Calculated properties

formula & symmetry & functional & remark & result \\
\hline
Br$_3$K$_2$ & R$\bar{3}$c, no. 167 & CHGNet 0.3.0 (machine-learned potential) & - & volume of the conventional unit cell (hexagonal axes, Z = 6) 1098 Å³ \\
SiSrZr & P2$_1$/m, no. 11 & r²SCAN & - & cell volume V 2246 Å³; number of atoms in the cell 78 \\
Al2Ga2P3As & Fmm2 & GAM & - & unit cell volume (32 atoms) 687.7 Å³ \\
H2CdO2 & Cm & BEEF-vdW & - & cell volume V (20 atoms) 216.8 Å³ \\
AsNTi$_2$ & P6$_3$/mmc, no. 194 & PET-OMat-S (machine-learned potential) & - & unit-cell volume (8 atoms) 103.9 Å³ \\
orthorhombic DyNiIn2 & Cmcm & r²SCAN & - & conventional cell volume 327.0 Å³; number of formula units Z 4 \\
CuRu$_2$Y$_3$ & P4/mmm, no. 123 & r²SCAN+rVV10 & - & unit cell volume 118.6 Å³; number of atoms in the cell 6 \\
B$_2$Fe$_5$Pd & Immm, no. 71 & HSE06 & doubtful: it relaxed to a cell whose proportions differ from the given one's by over 8% & cell volume (16 atoms) 183.3 Å³; volume per atom 11.45 Å³ \\
Mg$_3$N$_8$Si$_4$Zn & P1, no. 1 & PBEsol & - & cell volume V 169.0 Å³; number of formula units Z 1; volume per atom 10.56 Å³ \\
AuGaTe$_2$ & Ibam, no. 72 & r²SCAN+rVV10 & - & cell volume 458.2 Å³; number of atoms in the cell 16 \\
Ag$_2$HgSe$_4$Sn & I$\bar{4}$, no. 82 & r²SCAN+rVV10 & - & conventional cell volume 443.4 Å³; number of atoms in the cell 16; volume per atom 27.71 Å³ \\
AlPSSn & P3m1, no. 156 & vdW-DF3-opt1 & - & unit cell volume (Z = 1) 96.72 Å³ \\